First-principles data

RhIrIn2 in Fm-3m by r²SCAN -> distance to the convex hull 49 meV/atom, cohesion energy 4.67 eV per atom, DOS at the Fermi level 0.57 per eV per atom, unrenormalized Sommerfeld coefficient γ0 5.40 mJ/(mol K²), volumetric mass density 13.11 g cm⁻³, energy of formation including the spin-orbit interaction -0.320 eV per atom